DFT results

Ca<sub>2</sub>N<sub>4</sub>TiZr in P2/m
functional: r2SCAN
unit cell volume (8 atoms): 99.44 Å³

Ta4NbMoC3 in P3m1
functional: HISS
volume of the conventional unit cell (Z = 1): 120.5 Å³